Simulation summary

C₁₆H₁₂Ag₂N₈ (P-1, #2), negative charge carriers (e⁻) by HSE06 with spin–orbit coupling (remark: The electrons are so heavy that they may hop rather than move in bands, which the calculation assumes) => Seebeck coefficient at 300 K (doping 1e+18 per cm³) -663 μV/K, Seebeck coefficient at 300 K (doping 1e+19 per cm³) -464 μV/K, Seebeck coefficient at 300 K (doping 1e+20 per cm³) -267 μV/K, Seebeck coefficient at 300 K (doping 1e+21 per cm³) -71 μV/K
P₄ON₆ (Pnnm, #58), hole-type charge carriers by HSE06 with spin–orbit coupling => Seebeck coefficient at 300 K (doping 1e+18 per cm³) 752 μV/K, Seebeck coefficient at 300 K (doping 1e+19 per cm³) 554 μV/K, Seebeck coefficient at 300 K (doping 1e+20 per cm³) 356 μV/K, Seebeck coefficient at 300 K (doping 1e+21 per cm³) 167 μV/K
TiO₂ (titania) (Pnma, #62), hole-type charge carriers by HSE06 with spin–orbit coupling => Seebeck coefficient at 300 K (doping 1e+18 per cm³) 727 μV/K, Seebeck coefficient at 300 K (doping 1e+19 per cm³) 529 μV/K, Seebeck coefficient at 300 K (doping 1e+20 per cm³) 332 μV/K, Seebeck coefficient at 300 K (doping 1e+21 per cm³) 152 μV/K
BaYAuTeSe₂ (Cmcm, #63), hole-type charge carriers by r²SCAN with spin–orbit coupling (remark: The undoped crystal's own electrons and holes change the coefficient by 10 μV/K or more up to 10¹⁸ per cm³ at 900 K, and the second set's often at heavier doping and lower temperature too. Those values hang on the gap, and on giving electrons and holes the same relaxation time. r2SCAN usually makes a gap too narrow. HSE06 gives these bands a gap of 1.43 eV) => Seebeck coefficient at 300 K (doping 1e+18 per cm³) 470 μV/K, Seebeck coefficient at 300 K (doping 1e+19 per cm³) 277 μV/K, Seebeck coefficient at 300 K (doping 1e+20 per cm³) 110 μV/K, Seebeck coefficient at 300 K (doping 1e+21 per cm³) 29 μV/K